osmium disilicide in P4/mmm, no. 123 by PBEsol -> unit cell volume 43.53 Å³, number of atoms in the cell 3, volume per atom 14.51 Å³
Zn3GeO4 in R3m, no. 160 by SevenNet-0 (machine-learned potential) -> unit cell volume (hexagonal axes) 308.1 Å³, number of formula units Z 3
Ba3Ni2O5 in Immm by CHGNet 0.3.0 (machine-learned potential) -> unit cell volume (20 atoms) 340.8 Å³
1T-titanium ditelluride by vdW-DF-cx -> unit cell volume (3 atoms) 80.48 Å³
SrCaRhGa in R3m, no. 160 by r²SCAN -> unit cell volume (hexagonal axes) 368.9 Å³, number of formula units Z 3
MoCo5Al2 in R-3m by r²SCAN (remark: doubtful) -> unit cell volume (hexagonal axes) 288.6 Å³, number of formula units Z 3
TbFeAl2B3 in P6_3mc, no. 186 by PBE -> unit cell volume 197.4 Å³, number of atoms in the cell 14, volume per atom 14.10 Å³
cadmium telluromolybdate in P-42_1m, no. 113 by optB86b-vdW -> unit cell volume 253.3 Å³, number of formula units Z 2, volume per atom 14.07 Å³
Fe9Co7 in Pm-3m, no. 221 by r²SCAN -> unit cell volume 183.0 Å³, number of atoms in the cell 16, volume per atom 11.44 Å³
niobium diboride in Cmmm, no. 65 by PBEsol -> unit cell volume (Z = 2) 54.67 Å³
LaTiGe in P4/nmm, no. 129 by r²SCAN -> unit cell volume (Z = 2) 143.2 Å³
Be6B2O9 in C2, no. 5 by r²SCAN -> unit cell volume 234.9 Å³, number of atoms in the cell 34, volume per atom 6.910 Å³